Simulation summary

Within PBEsol+DMFT, orthorhombic Hf2TiNi2 in Immm is found to have a Sommerfeld coefficient of 13.235 mJ/(mol K²). tetragonal Zr3Ru2Fe in P4/mmm (at 12 GPa) was studied in PBEsol+DMFT, where its Sommerfeld coefficient equals 8.346 mJ/(mol K²). The (001) facet of monoclinic CoNi in C2/m (3.8 Å thick film) was studied in PBEsol+DMFT, where its Sommerfeld coefficient equals 94.54 mJ/(mol K²). Within PBEsol+DMFT, rhombohedral LaRuGe2 in R-3m is found to have a Sommerfeld coefficient of 7.212 mJ/(mol K²). Within PBEsol+DMFT, monoclinic Fe3Sn4 in C2/m is found to have a Sommerfeld coefficient of 131.25 mJ/(mol K²). ZrMoW2N2 in Amm2 was studied in PBEsol+DMFT, where its Sommerfeld coefficient equals 8.700 mJ/(mol K²). Within PBEsol+DMFT, orthorhombic Co2S in Cmcm (at 6 GPa) is found to have a Sommerfeld coefficient of 7.506 mJ/(mol K²). rhombohedral Mo2N in R-3m (at 8 GPa) was studied in PBEsol+DMFT, where its Sommerfeld coefficient equals 4.671 mJ/(mol K²). Within PBEsol+DMFT, tetragonal TiVN in P4/nmm is found to have a Sommerfeld coefficient of 5.025 mJ/(mol K²). Within PBEsol+DMFT, monoclinic Mn2Al3Si2 in Cm is found to have a Sommerfeld coefficient of 14.455 mJ/(mol K²). Ti6VFe2Pt3N3 in C2/m was studied in PBEsol+DMFT, where its Sommerfeld coefficient equals 61.97 mJ/(mol K²). Within PBEsol+DMFT, the (101) facet of tetragonal ScNi2Cu4 in I4/mmm (3.7 Å thick film) is found to have a Sommerfeld coefficient of 9.317 mJ/(mol K²). orthorhombic Hf3Ru6InGa2 in Immm was studied in PBEsol+DMFT, where its Sommerfeld coefficient equals 31.21 mJ/(mol K²). Within PBEsol+DMFT, the (100) facet of tetragonal Ba2VS4 in I4/mmm (11.5 Å thick film) is found to have a Sommerfeld coefficient of 30.254 mJ/(mol K²). Within PBEsol+DMFT, trigonal TiAuB in P-3m1 is found to have a Sommerfeld coefficient of 2.913 mJ/(mol K²). Within PBEsol+DMFT, cubic VRu7 in Fm-3m is found to have a Sommerfeld coefficient of 20.608 mJ/(mol K²). The (010) facet of orthorhombic HfW2RuO8 in Cmm2 (6.9 Å thick film) was studied in PBEsol+DMFT, where its Sommerfeld coefficient equals 44.60 mJ/(mol K²). RuAg6IrPd in Imm2 was studied in PBEsol+DMFT, where its Sommerfeld coefficient equals 52.938 mJ/(mol K²). The (100) facet of tetragonal Pt4Ni4Ga in I4/mmm (7.8 Å thick film) was studied in PBEsol+DMFT, where its Sommerfeld coefficient equals 80.127 mJ/(mol K²). Within PBEsol+DMFT, orthorhombic NbAuAg in Cmme is found to have a Sommerfeld coefficient of 3.513 mJ/(mol K²). Ni8Sn in I4/mmm was studied in PBEsol+DMFT, where its Sommerfeld coefficient equals 82.350 mJ/(mol K²). cubic FeZn6 in Fm-3m (+3% isotropic strain within the (111) plane) was studied in PBEsol+DMFT, where its Sommerfeld coefficient equals 15.085 mJ/(mol K²). Within PBEsol+DMFT, monoclinic HfZr2Ti3Al6 in C2/m is found to have a Sommerfeld coefficient of 27.43 mJ/(mol K²). CoPd2PtTe6 in R-3 (at 1.5 GPa) was studied in PBEsol+DMFT, where its Sommerfeld coefficient equals 11.86 mJ/(mol K²). Ti2CrIr2NiAl2 in P-4m2 was studied in PBEsol+DMFT, where its Sommerfeld coefficient equals 29.520 mJ/(mol K²). Within PBEsol+DMFT, tetragonal HfMoNb in P4/nmm is found to have a Sommerfeld coefficient of 8.640 mJ/(mol K²). rhombohedral TiTaCr2C4 in R-3m (with the lattice vectors of ZrTaCr2C4) was studied in PBEsol+DMFT, where its Sommerfeld coefficient equals 33.064 mJ/(mol K²). A slab model of the (001) surface of ScNbGe (ca. 7 Å thick, in the ordered crystal's own setting, outermost Sc sites occupied by As) was studied in PBEsol+DMFT, where its Sommerfeld coefficient equals 2.232 mJ/(mol K²). tetragonal Co5PtCu in I4mm was studied in PBEsol+DMFT, where its Sommerfeld coefficient equals 122.64 mJ/(mol K²). hexagonal Ru4C2SSe in P-6m2 was studied in PBEsol+DMFT, where its Sommerfeld coefficient equals 15.448 mJ/(mol K²). tetragonal BaRuSb in P4/nmm was studied in PBEsol+DMFT, where its Sommerfeld coefficient equals 5.688 mJ/(mol K²). Within PBEsol+DMFT, TiO in F-43m is found to have a Sommerfeld coefficient of 10.222 mJ/(mol K²).